Simulation summary

Calculations on orthorhombic GeNb3Te6 (Pnma, No. 62) with r2SCAN+rVV10 yield an elastic constant (C11) of 131 GPa, an elastic constant (C12) of 9.9 GPa, an elastic constant (C13) of 31.9 GPa, an elastic constant (C22) of 42.6 GPa, an elastic constant (C23) of 10.9 GPa and an elastic constant (C33) of 119 GPa.
With WC, we obtain for ScRhTe (F-43m) a calculated band gap of 0.38 eV.
Calculations on wurtzite mercury sulfide with rev-vdW-DF2 yield a lowest optical phonon at the zone centre (negative if imaginary) of 19.85 cm⁻¹.
Calculations on monoclinic Rb3AcSb2Se6 (C2/m, No. 12) with r2SCAN+rVV10 yield a band centre from the valence band top (filled shells, Sb 5s) of -7.65 eV, an electrons per atom (filled shells, Sb 5p) of 2.3, an electrons per atom (filled shells, Se 4p) of 4.8 and a band centre from the valence band top (filled shells, Se 4p) of -1.71 eV.
Calculations on La6Ge2Te3Se (C2/m) with r2SCAN+rVV10 yield a states at the Fermi level per eV per atom of its element (Se 4p) of 0.039.
Calculations on hexagonal Nb2Mn3Co (P63/mmc, No. 194) with r2SCAN+DMFT at 600 K with a fixed double counting yield a magnetic ions' share of the states at the poorer edge of the gap by DMFT, taken as 0 if there is no gap or a wide band sets it of 0.00 %.
With r²SCAN, we obtain for tetragonal Cu2InAlSe4 (I-4, No. 82) a highest polar longitudinal frequency of 358 cm-1.
With HSE, we obtain for monoclinic In3UCl7 (Cm, No. 8) a calculated band gap of 2.09 eV.
Calculations on orthorhombic V6MoFe (Cmmm, No. 65) with r²SCAN yield a formation energy of -0.05 eV/atom.
With r²SCAN, we obtain for Heusler Co2ZnGe a density of 9.22 g/cm³, an energy above competing phases of 52 meV/atom, a cohesive energy of 3.71 eV/atom and a states at Fermi level of 0.34 per eV per atom.
Calculations on amorphous Ge32Sb11Te57 with r2SCAN with HSE06's shift (remark: a learned potential made the glass) yield a refractive index at 1550 nm of 4.962.
Calculations on Mo5Ge3C (P63/mcm) with r²SCAN yield an electrons per atom (filled shells, Mo 4d) of 5.3, a band centre from the Fermi level (filled shells, Mo 4d) of -3.13 eV, an electrons per atom (filled shells, Ge 4s) of 1.2, a band centre from the Fermi level (filled shells, Ge 4s) of -10.08 eV, an electrons per atom (filled shells, Ge 4p) of 2.7 and a band centre from the Fermi level (filled shells, Ge 4p) of -4.37 eV.
Calculations on tetragonal La5P4S (I4/mmm, No. 139) with r2SCAN+rVV10 yield a unscreened plasma energy of free electrons of 2.80 eV, a least unscreened plasma energy over polarisations of 2.08 eV, a lowest plasmon of 0.94 eV, a width of clear window above plasmon of 0.18 eV, a sunlight absorbed by an opaque piece of 68 % and a daylight through a 10 nm film of 50 %.
With r²SCAN, we obtain for Mg2ZrCrC2N2 (P63/mmc) a magnetic moment of 0.00 μB/atom.
With r²SCAN, we obtain for cubic Ti2CoIr (Fm-3m, No. 225) a calculated band gap of 0.00 eV.
With HSE, we obtain for orthorhombic Sr2HfO4 (Pbam, No. 55) ((001) biaxial strain, ε = +3%) a longest distance from O to its first shell of neighbours of 2.162 Å and a strain normal to the (001) plane of -1.263 %.